| Crystal | Symmetry | Method | Result |
|---|---|---|---|
| ordered Na0.5Li0.5TaS2 | P-3m1 | HSE06 | conventional cell volume 132.0 Å³; number of atoms in the cell 8; volume per atom 16.50 Å³ |
| LiBaPb3 | I4mm | r2SCAN | unit-cell volume 311.4 Å³; number of formula units Z 2; volume per atom 31.14 Å³ |
| LiCuAl2Se4 | I-42m | PBEsol | cell volume V 348.5 Å³; number of atoms in the cell 16; volume per atom 21.78 Å³ |
| niobium diboride | P6_3/mmc | r2SCAN | conventional cell volume (Z = 2) 63.06 Å³; volume per atom 10.51 Å³ |